DFT results

Rh4Al (I4/m); r²SCAN; mean atoms-in-molecules (AIM) charge on Rh: -0.50 e; mean atoms-in-molecules (AIM) charge on Al: 1.99 e
C22H12S2 (P21, monoclinic); r2SCAN+rVV10; mean atoms-in-molecules (AIM) charge on C: -0.06 e; mean atoms-in-molecules (AIM) charge on H: 0.06 e; mean atoms-in-molecules (AIM) charge on S: 0.26 e
MgZn2Se3 (Cc, monoclinic); r²SCAN; mean atoms-in-molecules (AIM) charge on Mg: 1.65 e; mean atoms-in-molecules (AIM) charge on Zn: 0.84 e; mean atoms-in-molecules (AIM) charge on Se: -1.11 e
Cs4AuICl2 (I4/mmm); r2SCAN+rVV10; mean atoms-in-molecules (AIM) charge on Cs: 0.82 e; mean atoms-in-molecules (AIM) charge on Au: -0.78 e; mean atoms-in-molecules (AIM) charge on I: -0.78 e; mean atoms-in-molecules (AIM) charge on Cl: -0.87 e